Crystal & Space group & Case & Functional & Result \\
\hline
Ge$_{15}$C & P1 & - & GFN1-xTB (tight binding) & density of electronic states g(E) within roughly 0.4 eV on either side of the Fermi level 0.094 states/eV per atom \\
Mg$_2$CrMoN$_4$ & P-6m2 & periodic 1/1 multilayer & r2SCAN-L & density of electronic states g(E) within roughly 0.4 eV on either side of the Fermi level 0.100 states/eV per atom \\
Y$_2$Ni$_6$AlTl$_3$ & C2/m & - & r2SCAN & density of electronic states g(E) within roughly 0.4 eV on either side of the Fermi level 0.822 states/eV per atom \\
Ni$_8$Cu$_2$Au & C2/m & - & optPBE-vdW & density of electronic states g(E) within roughly 0.4 eV on either side of the Fermi level 1.388 states/eV per atom; spin polarization near the Fermi level -49.03 %; highest spin moment of any atom 0.565 μB \\